DFT results

Q: What does r2SCAN+U shifted to the HSE06 gap give for Ba5Fe3W2O15 (C2/m)?
A: The computed onset above band gap is 0.40 eV, the onset of direct absorption at 10 per μm is 3.48 eV, the direct absorption at 589 nm is 0.019 per μm and the efficiency of an ideal solar cell 0.5 μm thick by direct absorption is 13.0 %.

Task: estimate the r2SCAN shifted to the HSE06 gap result for Ag6MgS4 (P42/nmc).
Answer: computed onset above band gap 0.54 eV, onset of direct absorption at 10 per μm 3.06 eV, direct absorption at 589 nm 1.1 per μm and efficiency of an ideal solar cell 0.5 μm thick by direct absorption 14.0 %

Q: What does r2SCAN+rVV10 shifted to the HSE06 gap give for CsKCd₂As₂ (cesium potassium cadmium arsenide) (P4mm)?
A: The computed onset above band gap is 0.14 eV, the onset of direct absorption at 10 per μm is 2.18 eV, the direct absorption at 589 nm is 8.5 per μm and the efficiency of an ideal solar cell 0.5 μm thick by direct absorption is 24.5 %.

Q: What does r2SCAN+rVV10 shifted to the HSE06 gap give for Ba₂HgTe₂F₂ (P4̄m2)?
A: The computed onset above band gap is 0.06 eV, the onset of direct absorption at 10 per μm is 2.75 eV, the direct absorption at 589 nm is 1.7 per μm and the efficiency of an ideal solar cell 0.5 μm thick by direct absorption is 21.6 %.

Q: What does r2SCAN+U shifted to the HSE06 gap give for Mg₂FeMoO₆ (magnesium iron molybdenum oxide) (P1)?
A: The computed onset above band gap is 0.09 eV, the onset of direct absorption at 10 per μm is 1.72 eV, the direct absorption at 589 nm is 4.0 per μm and the efficiency of an ideal solar cell 0.5 μm thick by direct absorption is 25.2 %.

Task: estimate the r2SCAN+U shifted to the HSE06 gap result for V₃Mo(PO₄)₆ (P1).
Answer: computed onset above band gap 0.07 eV, onset of direct absorption at 10 per μm 2.33 eV, direct absorption at 589 nm 1.4 per μm and efficiency of an ideal solar cell 0.5 μm thick by direct absorption 18.8 %

Task: estimate the r2SCAN+rVV10 shifted to the HSE06 gap result for Na₂CeAs₂ (sodium cerium arsenide) (P3̄m1).
Answer: computed onset above band gap 0.46 eV, onset of direct absorption at 10 per μm 1.70 eV, direct absorption at 589 nm 22 per μm and efficiency of an ideal solar cell 0.5 μm thick by direct absorption 19.8 %

Task: estimate the r2SCAN+rVV10 shifted to the HSE06 gap result for BaGaSb (barium gallium antimonide) (P3m1).
Answer: computed onset above band gap 0.47 eV, onset of direct absorption at 10 per μm 0.87 eV, direct absorption at 589 nm 40 per μm and efficiency of an ideal solar cell 0.5 μm thick by direct absorption 7.0 %

Task: estimate the r2SCAN shifted to the HSE06 gap result for AlAsTe (Pca2₁).
Answer: computed onset above band gap 1.06 eV, onset of direct absorption at 10 per μm 2.16 eV, direct absorption at 589 nm 6.2 per μm and efficiency of an ideal solar cell 0.5 μm thick by direct absorption 8.3 %

Q: What does r2SCAN+rVV10 shifted to the HSE06 gap give for IrF₅ (iridium(V) fluoride) (C2/c)?
A: The computed onset above band gap is 0.00 eV, the onset of direct absorption at 10 per μm is 2.90 eV, the direct absorption at 589 nm is 1.9 per μm and the efficiency of an ideal solar cell 0.5 μm thick by direct absorption is 23.7 %.

Task: estimate the r2SCAN+U shifted to the HSE06 gap result for FeTi3Sn2(PO4)6 (P1).
Answer: computed onset above band gap 0.01 eV, onset of direct absorption at 10 per μm 3.81 eV, direct absorption at 589 nm 0.00 per μm and efficiency of an ideal solar cell 0.5 μm thick by direct absorption 7.8 %

Q: What does r2SCAN shifted to the HSE06 gap give for PaAmO4 (P4/mmm)?
A: The computed onset above band gap is 0.47 eV, the onset of direct absorption at 10 per μm is 3.07 eV, the direct absorption at 589 nm is 0.00 per μm and the efficiency of an ideal solar cell 0.5 μm thick by direct absorption is 6.2 %.